First-principles data

When CaBaCs₄H₈ [P4/nmm] is calculated with DD-r2SCANH with spin-orbit coupling, the computed E_g is 3.3 eV.
When Sᵢ diffusion in ordered zincblende GaInAs₂ (net charge 0) is calculated with RPA+ on HSE06's orbitals (remark: The program warned of gap_may_close), the migration barrier in the (0 0 1) plane is 0.90 eV.
We ran r2SCAN meta-GGA on Rh4CuAl3 [Pmmm] and found that its energy width ΔE of the hyperbolic window is 0.00 eV and its absorptive part ε_2 of the interband dielectric function averaged from 800 to 2500 nm is 30.
We ran r2SCAN meta-GGA on BeZn₃S₄ [P-43m] and found that its first-neighbor distance r(Be–S) is 2.15 angstrom and its first-neighbor distance r(Zn–S) is 2.32 angstrom.
We ran HSE06 hybrid DFT on a Cu_Ni center (site 2 of 3) in ZnNi₄Y₂Ge₃ [C222] (on 1 of 12 sublattice sites) and found that its ΔE_sub is 0.4 eV.
When MgWN2 [P63mc] is calculated with r2SCAN meta-GGA, the CBM effective mass is 0.49 mₑ.
We ran r2SCAN+rVV10 on Ru(0001) on Ga2O3(01−12) (corundum structure) (remark: this method failed a lab check: a work of adhesion's change between two substrates) and found that its work of separation W_sep is 1.95 J m⁻², its work of adhesion (limited to the metal's work of cohesion) is 1.95 J m⁻² and its wetting angle is 113 °.
When PdBa₂O₃ [Immm] is calculated with r2SCAN meta-GGA, the E_above_hull is 0.0 meV atom⁻¹, the cohesive energy of the solid is 4.98 eV atom⁻¹ and the calculated density is 6.78 g/cm^3.